{"formula": "Nb₃Ag₂TeSe₆", "sg": "Amm2, no. 38", "xc": "DFT (r2SCAN)", "EFG tensor eigenvalue V_zz for Ag [×10²¹ V/m²]": 8.80, "EFG asymmetry (Ag)": 0.50, "EFG tensor eigenvalue V_zz for Te [×10²¹ V/m²]": 77.7, "EFG asymmetry (Te)": 0.03}
{"formula": "Ca3Ni7Sn2", "sg": "R-3m", "xc": "DFT (r2SCAN)", "Fermi-level density of states [per eV per atom]": 0.51}